Calculated properties

ordered Si$_{0.5}$Ge$_{0.5}$ (P$\bar{3}$m1, No. 164) was studied in GFN1-xTB (tight binding), where its conventional cell volume equals 92.20 Å³ and its number of atoms in the cell equals 4.
Within r2SCAN+U, MgMnFeCl$_6$ (Pnn2, No. 34) is found to have a unit cell volume (Z = 2) of 393.5 Å³.